Calculations on In(OH)2F·H2O (P21, #4) with r2SCAN+rVV10 yield a unit-cell volume of 150.7 Å³, a number of atoms in the cell of 18 and a volume per atom of 8.370 Å³.
With GFN1-xTB (tight binding), we obtain for intermetallic AlRu7 (P2/m, #10) a unit cell volume of 108.8 Å³, a number of atoms in the cell of 8 and a volume per atom of 13.60 Å³.
Calculations on CsNbCl6 (cesium niobium chloride) (R-3m, #166) with WC yield a unit cell volume (hexagonal axes, 24 atoms) of 800.7 Å³.
With GGA-PBE, we obtain for intermetallic Y2PdBi2 (Pn-3m, #224) a conventional cell volume (Z = 2) of 290.3 Å³ and a volume per atom of 29.03 Å³.
Calculations on Pt8Ge (platinum germanide) (I4/mmm, #139) with optB86b-vdW yield a cell volume V of 276.6 Å³ and a number of formula units Z of 2.
Calculations on Si (Cmmm, #65) with HSE yield a cell volume V (2 atoms) of 29.65 Å³ and a volume per atom of 14.82 Å³.
Calculations on intermetallic IrBe2Al (Fm-3m, #225) with r²SCAN yield a unit cell volume of 175.2 Å³ and a number of atoms in the cell of 16.
With GGA-PBE, we obtain for wurtzite BeO a unit cell volume of 28.10 Å³, a number of formula units Z of 2 and a volume per atom of 7.026 Å³.
With PET-MAD-S 1.6+D3(BJ) (machine-learned potential), we obtain for ordered Mo0.5W0.5SSe (P-6m2, #187) a cell volume (6 atoms) of 114.9 Å³.
With SevenNet-l3i5 (machine-learned potential), we obtain for CaPtN (P42/mmc) a conventional cell volume of 101.6 Å³ and a number of formula units Z of 2.
Calculations on Ca3MgTi4O12 (calcium magnesium titanium oxide) (Pm, #6) with r²SCAN yield a volume of the unit cell (20 atoms) of 218.9 Å³.
With r²SCAN, we obtain for MgMoB4 (magnesium molybdenum boride) (P6/mmm, #191) a conventional cell volume of 54.30 Å³ and a number of atoms in the cell of 6.